Formula, Symmetry, Theory, Remark, Result
Ag1 Au1 Co2 Si4 Sr2, C222, r2SCAN meta-GGA, another spin order may be lower, total spin moment 3.12 μB/formula unit
Al2 Co1 Pt1, P2_1, DFT-LDA, -, magnetic moment 0.00 μB per formula unit
Co1 O3 Sn1, R-3, DFT-LDA, other calculations of this phase find no net moment, magnetic moment 3.00 μB/formula unit
MgCdSe2, P-4m2, HSEsol, -, net magnetic moment per f.u. 0.00 Bohr magnetons
Ca2 Fe1 O6 Ti1, P2_1/c, r²SCAN+U, -, total magnetic moment 0.00 μB per formula unit
Cu1 O6 Sn2 Zn1, R3, rMS-RPBEl, another spin order may be lower, net magnetisation 1.0 μB per formula unit
Y8IrCu2, C2/m, r2SCAN meta-GGA, -, magnetic moment 0.66 μB/formula unit
Hf2 Mn1 O3, P-62c, HSE06 hybrid DFT, another spin order may be lower, net magnetisation 3.11 μB per formula unit
C8 N30 Si8 Zr29, P-3m1, r2SCAN meta-GGA, -, net magnetic moment 0.00 μB per formula unit
Ni3Ag2Cu2, I4mm, DFT (PBEsol), another spin order may be lower, magnetic moment 0.77 μB per formula unit
quadruple perovskite TmCu3Mn4O12, Im-3, r2SCAN meta-GGA, 4f moments left out, total spin moment 10.0 μB per formula unit
Cd1 Fe2 S4, Pc, r2SCAN meta-GGA, -, net magnetic moment 0.00 μB/formula unit
Eu2Cu12Zn3Ga2, R-3m, PBE+U, another spin order may be lower, total magnetic moment per formula unit 14.50 μB
Bi1 P5, Cmc2_1, r²SCAN+rVV10, -, magnetic moment per formula unit 0.00 μB
F6 Ni1 Pt1, R-3, r²SCANh, -, total magnetic moment 2.0 μB/formula unit
TlMnTiO4, Pnma, r2SCAN meta-GGA, -, total magnetic moment per formula unit 0.00 μB
C1 Cd1 Gd3, Pm-3m, r2SCAN meta-GGA, -, magnetic moment per formula unit 22.58 μB
Ge4 Ta3 Zr2, Pnma, r2SCAN meta-GGA, -, magnetic moment 0.00 μB per formula unit
CaTe3O8, P42/m, r2SCAN meta-GGA, -, magnetic moment 0.00 μB/formula unit
MnPtRhPd6, Cm, HSE06 hybrid DFT, not the ground state, magnetic moment per formula unit 8.36 μB
Ba2 F1 O3 Tm1, I4mm, r2SCAN meta-GGA, 4f moments left out, net magnetic moment 0.00 μB per formula unit
PbCoTaO5, C2/c, PBE+U, -, magnetic moment 0.00 μB per formula unit
BaMnCu2Ge, P4/nmm, r2SCAN meta-GGA, -, net moment per formula unit 0.00 μB
Cr1 Sn4 Ti2, C2/c, r2SCAN meta-GGA, -, net magnetic moment 0.00 μB/formula unit
N2 Se1 Sn1 V4, P-6m2, MS2, another spin order may be lower, net moment 2.2 μB/formula unit
Ca1 Cs2 Te2, Ibam, HSE06 hybrid DFT, -, magnetic moment per formula unit 0.00 μB
Fe3Co4Si, P4/nmm, r2SCAN meta-GGA, -, total magnetic moment per formula unit 15.6 μB
FeCoPdNi, Pm, r2SCAN meta-GGA, another spin order may be lower, magnetic moment per formula unit 5.79 μB
Cr2 N5 Ti3, C2/m, DFT (PBEsol), another spin order may be lower, net magnetisation 3.77 μB per formula unit
Cl2 Cr1 Sb2 W1, P-6m2, LDA (VWN), another spin order may be lower, net magnetic moment 4.02 μB per formula unit
C1 V1 Zn1, C2/m, r2SCAN meta-GGA, -, magnetic moment per formula unit 0.00 μB
Ge1 S1 Se1, P2_1/c, r2SCAN meta-GGA, -, magnetic moment per formula unit 0.00 μB